Computed values

Ge3S2Se in Immm by optB88-vdW => volume of the unit cell 263.6 Å³, number of formula units Z 2
Cu1 Fe1 O1 Se1 in No. 156 by DFT-PBE (remark: not the ground state) => volume of the unit cell (4 atoms) 62.80 Å³, volume per atom 15.70 Å³